PtCo2 (Cmcm) was studied in PBEsol, where its lowest zone-center optical phonon frequency (negative if imaginary) equals 98.42 1/cm. The (221) surface of HfZn2Al (P4/mmm) was studied in r2SCAN, where its vacuum work function equals 4.19 eV. Ni3Ca2As (R-3m, No. 166) (+3.6% shear strain between [0001] and [11-20]) was studied in r2SCAN, where its computed VBM–CBM gap equals 0.00 eV. Within HSE06 with spin–orbit coupling, valence-band holes in HgRb2O2 (I4/mmm, No. 139) is found to have a Seebeck coefficient (1e+18 cm⁻³ doping, 300 K) of 679 uV/K, a Seebeck coefficient (1e+19 cm⁻³ doping, 300 K) of 482 uV/K, a Seebeck coefficient (1e+20 cm⁻³ doping, 300 K) of 294 uV/K and a Seebeck coefficient (1e+21 cm⁻³ doping, 300 K) of 159 uV/K. Within r²SCAN+D3(BJ)-ATM, a (1 0 0)-oriented surface of Ga3NPSb (Imm2, No. 44) (5.5 Å film) is found to have a surface formation energy of 0.77 J/m2. Within r2SCAN, Al13Os4 (C2/m, No. 12) is found to have an Os 5d partial density of states at the Fermi level per eV per Os atom of 0.39 and an Al 3p partial density of states at the Fermi level per eV per Al atom of 0.18. Within r2SCAN, Au4Ag2MgLa (R-3m, No. 166) is found to have a per-atom electron population of the occupied La(5d) states of 2.2, a La 5d-band center vs. EF (occupied states) of -2.64 eV, a per-atom electron population of the occupied La(4f) states of 0.2, a La 4f-band center vs. EF (occupied states) of -2.46 eV, a per-atom electron population of the occupied Ag(4d) states of 9.9 and an Ag 4d-band center vs. EF (occupied states) of -4.68 eV. AlCu (P21/m, No. 11) was studied in r2SCAN, where its interband part of Im ε(ω) at a photon energy of 0.5 eV equals 49, its interband part of Im ε(ω) at a photon energy of 0.75 eV equals 37, its interband part of Im ε(ω) at a photon energy of 1 eV equals 41, its interband part of Im ε(ω) at a photon energy of 1.25 eV equals 39, its interband part of Im ε(ω) at a photon energy of 1.5 eV equals 32 and its interband part of Im ε(ω) at a photon energy of 2 eV equals 30. C18H4F4N4S4 (P-1, No. 2) was studied in r²SCAN+D3(BJ), where its direction-averaged hole mass mh (harmonic mean) equals 3.008 m0. Mo6PCl17 (Imm2, No. 44) was studied in r²SCAN+U+rVV10, where its heat of formation equals -1.04 eV/atom. Within PBEsol+DMFT, Ni4Pd5 (Immm, No. 71) is found to have a maximum PM-phase persistent d-shell moment of 0.718 μ_B and a largest instantaneous d-shell magnetic moment of 1.058 μ_B. Within HSE06, SrHfF6 (P21/c) is found to have an ε_inf of 2.06, a refr. index of 1.43, a birefringence δ of 0.022, a normal-incidence reflectance below the band gap of 0.032 and an αel of 7.96 Å³ per formula unit. Within r2SCAN, AgAu2In2 (P4/mbm) is found to have a computed Eg^SOC of 0.00 eV. Within r2SCAN, V2Ti2CN3 (R-3m, No. 166) is found to have an average DOS within approximately ±0.4 eV of the Fermi level of 0.575 states/eV per atom. ordered Ir2Ge0.5Si0.5 (P4mm, No. 99) was studied in r2SCAN, where its density ρ equals 16.35 g/cm3, its average nearest-neighbor distance ⟨dNN⟩ equals 2.350 angstrom, its lattice parameter along the a axis equals 3.830 angstrom, its unit-cell parameter c equals 6.021 angstrom and its avg. 1NN shell distance (Ir site) equals 2.687 angstrom. Ti2LaBa3O9 (P-3m1, No. 164) was studied in r2SCAN, where its saturation magnetic polarisation Js equals 0.051 T and its spin polarization ratio at the Fermi level equals -100 %. Within r2SCAN, AlZnZr (Imma, No. 74) is found to have a mean Zr spin moment together with the spin it induces in its surroundings of 0.55 μ_B. Within HSE06, Ga4In2N4SbAs (C2, No. 5) is found to have a computed VBM–CBM gap of 0.00 eV. Within PBEsol, Sn2Ni (Fm-3m, No. 225) is found to have a K0 of 96 GPa. Within r²SCAN+rVV10, TiTl4Se4 (P21/c, No. 14) is found to have a me* along b of 4.0 m0, an electron effective mass me* at 3° from the (001) normal of 5.3 m0 and an electron mass 3° off the a-axis of 8.1 m0. Within rev-vdW-DF2, ordered GaSCl0.5I0.5 (Pmm2, No. 25) is found to have a me* of 0.96 m0. Fm-3m CdO(100) deposited on P42/mnm TiO2(100) was studied in r²SCAN+rVV10, where its W_sep equals 0.763 J/m2, its smallest cross-interface atomic separation equals 1.74 angstrom and its interface dipole equals -1.74 eV. RhMnCrGe (F-43m, No. 216) was studied in r2SCAN, where its mean atoms-in-molecules (AIM) basin volume for Cr equals 11.3 Å³, its mean atoms-in-molecules (AIM) basin volume for Mn equals 11.0 Å³, its mean atoms-in-molecules (AIM) basin volume for Rh equals 17.3 Å³ and its mean atoms-in-molecules (AIM) basin volume for Ge equals 15.1 Å³. Nb on Ti's site in RbTiO(PO4) (Pna21) (site 4a at 0.13 0.5 0.57) was studied in r²SCAN with HSE06 band edges, where its ZPL for capture of a valence-band hole (initial charge state 0) equals 3.98 eV, its lattice relaxation energy for hole capture by the 0 charge state equals 0.60 eV, its ⟨ħω⟩ (h⁺ capture, initial q = 0) equals 91 meV, its Huang–Rhys factor S (lower bound, hole capture, q = 0) equals 6.5, its classical barrier for nonradiative hole capture in charge state 0 equals 4.78 eV and its PL peak position for radiative hole capture by the 0 charge state equals 3.38 eV. MgPbAg2F6 (P21/c, No. 14) was studied in r2SCAN, where its computed VBM–CBM gap equals 3.70 eV. AuFe4Cu3O8 (R-3m, No. 166) (temperature: 300, grain: 50) was studied in Boltzmann equation in r²SCAN+U (remark: without scattering by spins), where its orientation-averaged phonon thermal conductivity at T = 300 K from r²SCAN+U Boltzmann transport calculations equals 9.43 W/m·K, its r2SCAN+U BTE phonon thermal conductivity κph in the direction of poorest heat conduction at 300 K equals 7.90 W/m·K, its lattice thermal conductivity anisotropy κ_max/κ_min at 300 K (r2SCAN+U, BTE) equals 1.58 and its κl,avg at T = 300 K and grain size d = 50 nm from r²SCAN+U equals 4.7 W/m·K. ZrPb2O2Se2 (I4/mmm, No. 139) was studied in SevenNet-0 (machine-learned potential), where its c44 equals 20.64 GPa, its Hill-averaged Poisson ratio equals 0.296, its speed of sound (longitudinal, polycrystalline) equals 3.968 km/s, its speed of sound (shear waves, polycrystal) equals 2.137 km/s and its θD^el equals 256.7 K. GaCo2Ho6 (Immm, No. 71) was studied in r2SCAN, where its elastic stiffness C44 equals 36.5 GPa, its elastic stiffness C55 equals 33.1 GPa and its elastic stiffness C66 equals 29.5 GPa. Sc8Ge3SbTe4 (R-3m) was studied in r2SCAN, where its Re εr at 633 nm wavelength equals 4.7 and its dielectric loss factor ε″ at 633 nm wavelength equals 15. Within r²SCAN with HSE06 band edges, a Mg-on-Al substitution in AlZnAsSe (R3m, No. 160) (in the growth that favours it most) is found to have a ΔHf (EF = E_VBM + Eg/2) of 0.73 eV. Within r²SCAN+U+rVV10, MnLiBr4 (P2/m, No. 10) is found to have a magnetization M of 0.67 μB per atom. MoZn4N4 (Pmn21, No. 31) was studied in r2SCAN, where its magnetization M equals 0.00 μB per atom.